First-principles data

According to r2SCAN+rVV10, lanthanum orthoniobate (LaNbO₄) (I4₁/amd, No. 141) has a net magnetic moment of 0.00 μB/formula unit.
According to r²SCAN, CrMnFeC (Pna2₁, No. 33) has a net magnetic moment of 2.78 μB per formula unit.
At the PBE level, Lu9W4Mn (P63/mmc) shows a magnetic moment of 0.00 μB per formula unit.
At the r2SCANh level, LiSbTe₂ (R3̄m, No. 166) shows a magnetic moment per formula unit of 0.00 μB.
At the r2SCAN+rVV10 level, GeTa2Te6 (R-3m) shows a net moment of 0.00 μB/formula unit.
According to r²SCAN, Hf₂TiRhIr₂BiSb₂ (I4̄m2, No. 119) has a magnetic moment per formula unit of 0.00 μB.
According to r2SCAN+U, LiNiSnO₄ (Imma, No. 74) has a total spin moment of 1.00 μB per formula unit.
At the LDA level, CrTiCN (P4/mmm, No. 123) (remark: not the ground state) shows a total spin moment of 1.40 μB/formula unit.
According to r2SCAN+rVV10, NiTaTe₅ (Cmcm, No. 63) has a net magnetisation of 0.00 μB per formula unit.
According to r²SCAN, ScCo₂Ni₂InSn₂ (P4̄m2, No. 115) (remark: the magnetic order is undecided) has a magnetic moment of 0.00 μB per formula unit.
According to r²SCAN, Ba₄FeOs₂O₁₂ (R3̄m, No. 166) has a M_tot per f.u. of 2.00 μB.
At the r²SCAN level, Sr2OsBiO6 (R-3) (remark: another spin order may be lower) shows a total spin moment of 3.0 μB per formula unit.
At the optB88-vdW level, Rh2FeSn (I4/mmm) shows a magnetic moment of 3.9 μB per formula unit.
At the r²SCAN level, HfNbCu₂ (R3m, No. 160) shows a net magnetic moment of 0.00 μB/formula unit.
According to r2SCAN+rVV10, Li₂SrSnTe₄ (I4̄2m, No. 121) has a magnetic moment of 0.00 μB/formula unit.
At the r²SCAN level, MnHg2Ga4Sn2 (P2/m) shows a magnetic moment of 0.00 μB/formula unit.